Computed values

formula; symmetry; system; theory; remark; result
cubic ZrCo4Pd; No. 216; -; r2SCAN meta-GGA; -; ρ_calc 9.14 g/cc
monoclinic Cr2TiSe6; No. 12; -; r²SCAN+SOC; -; "MAE density 0.11 MJ/m³; E_MCA 0.067 meV per magnetic atom; net spin magnetization 0.29 T"
non-crystalline Si19In17Se64; -; -; r²SCAN+rVV10; a learned potential made the glass; "volumetric mass density 4.220 g/cc; Young's modulus (Y) 19.2 GPa; CN_avg 2.97; mean bond distance 2.472 Å; energy of formation -0.465 eV atom⁻¹"
tetragonal CaNi4Ga8; No. 139; -; r2SCAN meta-GGA; -; B0 121 GPa
anatase TiO2; No. 141; Ti interstitial, optimal growth conditions for forming the defect; r²SCAN with HSE06 band edges; further charges may be stable; E_form (EF at midgap) -5.49 eV
BaCu2As2; I4/mmm; -; r2SCAN meta-GGA; without LO-TO splitting; ω_max(Γ) 195 cm^-1
tetragonal In3GaTe4; No. 121; -; r²SCAN+rVV10; -; "optical absorption per unit volume of a small spherical particle in water between 400 and 700 nm 6.0 μm²/μm³; optical absorption per unit volume of a small spherical particle in water between 700 and 1350 nm 0.99 μm²/μm³"
tetragonal FeMn2CoAl2; No. 139; -; BLYP; -; magnetization M 1.34 μ_B/atom
benitoite (BaTiSi3O9); -; temperature: 600 K; r2SCAN meta-GGA; -; "frequency at 50% cumulative lattice thermal conductivity for 100 nm grains 115 cm^-1; frequency at 90% cumulative lattice thermal conductivity for 100 nm grains 420 cm^-1"
La2Se3; R-3c; -; r²SCAN+rVV10; -; "La-site Vzz 3.19 ×10²¹ V/m²; asymmetry parameter of the electric field gradient at La 0.00; unsigned quadrupole coupling constant (QCC) of La 15.9 MHz; highest NQR transition frequency for La 3.41 MHz; Se-site Vzz -2.59 ×10²¹ V/m²; asymmetry parameter of the electric field gradient at Se 0.09"
Ima2 Ba2In2O5(100) on P-3m1 Ba3MgNb2O9(10-12); -; -; r²SCAN+rVV10; -; "interfacial work of separation 1.73 J/m2; shortest nearest-neighbor distance across the interface 2.01 Å; interface dipole Δ 0.89 eV"
trigonal Sn3Mn3Se2Te4; No. 156; -; SevenNet-0 (machine-learned potential); doubtful: it relaxed to a cell whose proportions differ from the given one's by over 8%; cell volume per atom 35.7 A^3/atom
monoclinic Li2ThTe3; No. 12; -; r²SCAN+rVV10; -; "mean atoms-in-molecules (AIM) basin volume for Li 4.4 Å³; mean atoms-in-molecules (AIM) basin volume for Th 23.5 Å³; mean atoms-in-molecules (AIM) basin volume for Te 47.8 Å³"
triclinic C13H11ClF2N2O3; No. 2; -; r²SCAN+rVV10; -; "conduction-band effective mass along the [110] axis 1.1 m₀; effective mass mn* for electrons 19° away from [1−10] 27 m₀"
Li2ScInS4; P2/m; -; r2SCAN meta-GGA; -; calculated bandgap energy 1.74 eV
rhombohedral In7As2Sb5; No. 160; under uniaxial strain of -1.5% in the [11-20] direction; HSE06 hybrid DFT; -; cell volume per atom 32.9 A^3/atom
tetragonal Sr2TiRuO6; No. 87; 10 GPa; r2SCAN meta-GGA; -; "unit-cell parameter a 5.435 Å; c lattice constant 7.745 Å; ρ_calc 6.100 g/cc; mean nearest-neighbor separation 2.058 Å; minimum distance from Ti to its nearest neighbors 1.919 Å; longest Ti–neighbour distance in the first coordination sphere 1.924 Å"
rhombohedral Ga4AlBN6; No. 146; 2 GPa; PET-OMAD-S (machine-learned potential); -; wavenumber of the lowest-lying optical phonon at the Brillouin zone centre (negative if imaginary) 157.7 cm^-1
film of cubic K2O(111) on cubic Na2S(111); -; -; r²SCAN+rVV10; -; "interfacial work of separation 0.777 J/m2; shortest nearest-neighbor distance across the interface 2.29 Å; interface dipole Δ -0.556 eV"
β-SiB3(110)/cubic Ge(110) heterointerface; -; -; r²SCAN+rVV10 with HSE06 band edges; -; "valence band discontinuity ΔEv (positive if higher in SiB3) -1.09 eV; conduction band discontinuity ΔEc (positive if higher in SiB3) 0.42 eV"
cubic spinel ZnAl2S4; -; vacant S site; r²SCAN with HSE06 band edges; further charges may be stable; "no-phonon line energy for hole trapping by the defect in charge state 0 1.98 eV; structural relaxation energy after a defect of charge 0 captures a hole 1.29 eV; average phonon energy for hole capture in charge state 0 20 meV; lower bound on the HR factor for hole capture at charge 0 64.1; classical hole capture barrier from the configuration coordinate diagram (initial charge 0) 0.09 eV; PL band maximum ħω_max for radiative capture of a VBM hole in charge state 0 0.69 eV"
Fm-3m Ag(111) on Pnma Ca2Si(011), fit 2; -; -; r²SCAN+rVV10; -; "shortest nearest-neighbor distance across the interface 2.64 Å; interface dipole Δ 2.19 eV"
rhombohedral Ta3Fe4Ga; No. 166; -; r2SCAN meta-GGA; -; maximum sphere-projected spin moment 1.62 Bohr magnetons
orthorhombic Fe3Ta2Se8; No. 55; -; r2SCAN meta-GGA; -; electronic density of states N(EF) with SO coupling 0.18 per eV per atom
tetragonal CuBO2; No. 122; Si replacing B, optimal growth conditions for forming the defect; r²SCAN with HSE06 band edges; further charges may be stable; "E_form at the VBM (q = +1) 0.28 eV; E_form at the VBM (q = -1) 5.77 eV"
Sr2AuCu; Fm-3m; -; HSE06 hybrid DFT; -; ΔEf -0.31 eV atom⁻¹
triclinic C12H15CuN3O5; No. 2; -; r²SCAN+rVV10; -; "mean atoms-in-molecules (AIM) basin volume for N 17.8 Å³; mean atoms-in-molecules (AIM) basin volume for H 5.8 Å³; mean atoms-in-molecules (AIM) basin volume for Cu 9.1 Å³; mean atoms-in-molecules (AIM) basin volume for C 9.2 Å³; mean atoms-in-molecules (AIM) basin volume for O 15.8 Å³"
HgZn2SeTe2; P3m1; -; DFT (PBEsol); -; ΔEf -0.35 eV atom⁻¹
rhombohedral K4AtO6; No. 167; -; r2SCAN meta-GGA; -; "potassium 3p occupation number per atom 6.0; DOS-weighted average of E − EF over occupied K 3p states -11.74 eV; astatine 6p occupation number per atom 1.5; DOS-weighted average of E − EF over occupied At 6p states -4.80 eV; oxygen 2p occupation number per atom 5.0; DOS-weighted average of E − EF over occupied O 2p states -1.48 eV"
tetragonal YTi2B2; No. 139; lattice fixed to that of LaTi2B2; DFT-LDA; -; DOS near EF (about ±0.2 eV) 0.919 states/eV per atom
orthorhombic Nb11Mo; No. 65; -; r2SCAN meta-GGA; -; cell volume per atom 17.8 A^3/atom
trigonal MoSeS; No. 164; vacant S site, optimal growth conditions for forming the defect; r²SCAN+rVV10 with HSE06 band edges; -; E_form (EF at midgap) 1.87 eV